DFT (LDA) gives Sc6CoTe2 (P-62m) a total magnetic moment per formula unit of 0.00 μB.